Formula	Space group	Functional	G-modulus [GPa]	Young's modulus [GPa]	ν	Crystal density [g/cm3]	Bulk modulus [GPa]	Universal anisotropy factor A_U
La2MnS6V	P21/c, No. 14	DFT-r2SCAN	30.6	81.4	0.33	4.55	78.0	1.0